Computed values

| compound | space group | method | result |
|---|---|---|---|
| Zr₂HfN₃ | #164 | PET-OMAD-S (machine-learned potential) | conventional cell volume 69.87 Å³; number of atoms in the cell 6; volume per atom 11.64 Å³ |
| Tl3CdSbO5 | C2/m | r2SCAN+rVV10 | conventional cell volume (Z = 4) 752.0 Å³ |
| Rh₃Y | #194 | r²SCAN | conventional cell volume (24 atoms) 410.4 Å³ |
| Th₂CaO₅ | #14 | HSE06 | conventional cell volume (32 atoms) 474.2 Å³; volume per atom 14.82 Å³ |
| tetragonal spinel Cu₂GeO₄ | - | r2SCAN+U | conventional cell volume (Z = 4) 287.0 Å³ |
| CoFe₂Pt₆Zr₃ | #12 | PBEsol | conventional cell volume (24 atoms) 360.7 Å³ |
| Zn₅S₂SeTe₂ | #44 | PBE | conventional cell volume 487.3 Å³; number of atoms in the cell 20; volume per atom 24.37 Å³ |
| CaHf2Ir2 | I4/mmm | r²SCAN | conventional cell volume 219.4 Å³; number of atoms in the cell 10 |
| Ni₂LaPC | #63 | HISS+SOC | conventional cell volume (Z = 4) 279.7 Å³ |
| Nb2RuMo | C2/m | LDA | conventional cell volume 125.0 Å³; number of atoms in the cell 8 |
| hcp In | P63/mmc | r2SCAN+D3(BJ) | conventional cell volume 51.51 Å³; number of atoms in the cell 2 |
| GaNa₃I₄ | #139 | PBEsol | conventional cell volume (Z = 2) 528.5 Å³ |
| NaGaBO₃F | #174 | r2SCAN+rVV10 | conventional cell volume 80.15 Å³; number of atoms in the cell 7 |
| WMoGe2Si2 | P4/mmm | PBEsol | conventional cell volume 84.57 Å³; number of formula units Z 1; volume per atom 14.10 Å³ |
| CsCuF4 | P4/mmm | PBEsol | conventional cell volume 93.68 Å³; number of atoms in the cell 6 |
| Ca2AuN | Cmcm | PET-MAD-S 1.6 (machine-learned potential) | conventional cell volume (16 atoms) 316.2 Å³ |